Simulation summary

When Sc5Ge2S3 [Cmmm] is calculated with r2SCAN, the enthalpy of formation is -1.63 eV per atom.
We ran r2SCAN on HfN3NbTi [P312] and found that its enthalpy of formation is -1.41 eV per atom.